Simulation summary

| Crystal | Space group | System | Theory | Result |
|---|---|---|---|---|
| barium chromium oxide Ba2CrO4 | Pnma | (101) slab, top layer 2 O, then Ba | r²SCAN+U | outer atoms move out from slab middle (O) -0.20 Å |
| KAuO2 | Pmmm | (001) surface, ending in half a plane of K over O | r2SCAN | outer atoms move out from slab middle (K) -0.41 Å |